{"formula": "La3RhAl", "sg": "C2/m", "xc": "r²SCAN", "La 5d projected DOS at the Fermi level (states/eV per La atom)": 0.80, "La 4f projected DOS at the Fermi level (states/eV per La atom)": 0.098, "Rh 4d projected DOS at the Fermi level (states/eV per Rh atom)": 0.20, "Al 3p projected DOS at the Fermi level (states/eV per Al atom)": 0.38}
{"formula": "cubic C₆Li₂N₆RuZn", "sg": "Fm3̄m, #225", "xc": "LDA", "remark": "doubtful: it includes the strain energy of another functional's geometry", "heat of formation [eV/atom]": 0.1}
{"formula": "orthorhombic B₂FeMoW", "sg": "Imm2, #44", "xc": "r²SCAN", "largest sphere-integrated spin magnetisation [μB]": 1.72}
{"formula": "orthorhombic B₄Rh₅Sr₂", "sg": "Fmmm, #69", "xc": "r²SCAN", "Sr 4d projected DOS at the Fermi level (states/eV per Sr atom)": 0.21, "Rh 4d projected DOS at the Fermi level (states/eV per Rh atom)": 0.37, "B 2p projected DOS at the Fermi level (states/eV per B atom)": 0.43}
{"formula": "monoclinic Cs₂PbS₄U", "sg": "P2/m, #10", "xc": "r2SCAN+rVV10", "splitting between the top valence band and the next same-spin band [eV]": 0.30}
{"formula": "trigonal LiP₂Pd₂Y", "sg": "P3̄m1, #164", "xc": "r²SCAN", "unscreened Drude plasma energy [eV]": 5.40, "unscreened plasma energy (minimum over polarisation directions) [eV]": 5.01, "energy of the lowest plasmon mode [eV]": 17.31, "plasmonic figure of merit −ε′/ε″ at 633 nm": 0.31, "αs (opaque sample) [%]": 45, "T_vis of a 10 nm film [%]": 60}
{"formula": "rhombohedral Al₂HfMgO₆", "sg": "R3, #146", "case": "same cell size and shape as MgGa₂HfO₆", "xc": "PBEsol", "lowest optical phonon frequency at Γ (imaginary shown as negative) [cm-1]": 174.2}
{"formula": "hexagonal N₂NaRe", "sg": "P6₃/mmc, #194", "case": "temperature: 300", "xc": "r²SCAN", "lattice thermal conductivity along the most conductive direction at room temperature (BTE, r2SCAN) [W/m-K]": 100.38, "direction-averaged phonon thermal conductivity of the isotopically pure crystal at room temperature from the Boltzmann transport equation with r2SCAN [W/m-K]": 71.19, "proportion of heat-carrying phonon scattering due to four-phonon interactions in an r2SCAN BTE calculation at room temperature [%]": 11.3, "thermal-conductivity-weighted median phonon mean free path at room temperature from r2SCAN BTE calculations [nm]": 106.8, "lattice thermal conductivity along the a axis at room temperature from the Boltzmann transport equation with r2SCAN [W/m-K]": 100.38, "lattice thermal conductivity along the b axis at room temperature (BTE, r2SCAN) [W/m-K]": 100.38}
{"formula": "cubic AuNa₃O", "sg": "Pm3̄m, #221", "case": "(001) in-plane biaxial strain of +3%", "xc": "PBEsol", "volume per atom [Å³/atom]": 20}
{"formula": "tetragonal AsCdCeO", "sg": "P4/nmm, #129", "xc": "r²SCAN", "main component Vzz of the EFG tensor at O [×10²¹ V/m²]": 0.31, "EFG asymmetry parameter η at the O site": 0.22, "absolute value of the nuclear quadrupole coupling constant of oxygen [MHz]": 0.192, "frequency of the uppermost O NQR line [MHz]": 0.057}
{"formula": "orthorhombic C₄Si₃W", "sg": "Amm2, #38", "case": "(001) in-plane biaxial strain of -1.5%", "xc": "MACE-MPA-0 (machine-learned potential)", "lowest optical phonon frequency at Γ (imaginary shown as negative) [cm-1]": 139.8}
{"formula": "rhombohedral FeGa", "sg": "R3̄m, #166", "xc": "r²SCAN", "ωp [eV]": 3.51, "RMS Fermi velocity [×10⁵ m/s]": 3.62, "product of electrical resistivity ρ and carrier mean free path λ [×10⁻¹⁶ Ω m²]": 21.3, "ωp,min [eV]": 3.50, "maximum plasma frequency [eV]": 3.54, "resistivity scaling figure of merit ρλ for the best axis [×10⁻¹⁶ Ω m²]": 20.0}
{"formula": "cubic Ar(100) grown on cubic PrN(100), lattice match 2", "xc": "r2SCAN+rVV10", "interface separation energy [J/m²]": 0.136, "shortest interfacial contact distance [angstrom]": 3.39, "potential step due to the interface dipole [eV]": -0.624}
{"formula": "rhombohedral OTi₃", "sg": "R3̄c, #167", "xc": "PET-MAD-S 1.6 (machine-learned potential)", "lowest optical phonon frequency at Γ (imaginary shown as negative) [cm-1]": 118.2}
{"formula": "tetragonal LiNSr", "sg": "I4mm, #107", "xc": "WC", "lowest optical phonon frequency at Γ (imaginary shown as negative) [cm-1]": -98.74}
{"formula": "orthorhombic Au₆InPt", "sg": "Amm2, #38", "xc": "r²SCAN", "bulk modulus B0 [GPa]": 153}
{"formula": "CaIrGaSn", "sg": "Cmc21", "case": "at 1 GPa", "xc": "HSE12s+SOC", "D(E) averaged from about 0.2 eV below to about 0.2 eV above EF [states/eV per atom]": 0.384}
{"formula": "V2Cr3", "sg": "I4/mmm", "xc": "r²SCAN", "remark": "metallic, and in good metals electrons carry most of the heat", "ratio of bulk to shear moduli (K/G)": 1.51, "speed of sound (longitudinal) [km/s]": 5.76, "sound velocity vT (shear mode) [km/s]": 3.42, "mean sound velocity vm [km/s]": 3.78, "θD [K]": 482, "theoretical minimum κL [W/m-K]": 1.3}
{"formula": "orthorhombic AsNa₂S₄Tl", "sg": "Pmn2₁, #31", "xc": "r2SCAN+rVV10", "volume per atom [Å³/atom]": 25}
{"formula": "hexagonal HfIn₂Pt₄Sc", "sg": "P6̄m2, #187", "xc": "r²SCAN", "average interband dielectric loss factor ε″ over the 800–2500 nm band": 23}
{"formula": "tetragonal AgFPbS", "sg": "P4/nmm, #129", "xc": "HSE06", "theoretical smallest direct gap [eV]": 2.63, "theoretical band gap with SOC [eV]": 2.00, "theoretical Eg^dir (with SOC) [eV]": 2.42}
{"formula": "Au(111) coating on GeO₂(100) (rutile structure)", "xc": "r2SCAN+rVV10", "remark": "this method failed a lab check: a work of adhesion's change between two substrates", "work of interfacial separation per unit area [J/m²]": 0.49, "work of adhesion Wad (at most 2γ_metal) [J/m²]": 0.49, "contact angle θ [degrees]": 127}
{"formula": "tetragonal Cu₄Ni", "sg": "I4/m, #87", "case": "same cell size and shape as TiCu₄", "xc": "HSE06", "lowest optical phonon frequency at Γ (imaginary shown as negative) [cm-1]": 126.6}
{"formula": "HoPS", "sg": "Pnma", "case": "at 600 K", "xc": "r²SCAN", "cubic-to-harmonic force ratio in percent at classical thermal displacements": 23, "100 × τ_4ph⁻¹/τ_total⁻¹ for heat-carrying modes": 10, "percentage contribution of tunneling to thermal conductivity": 7}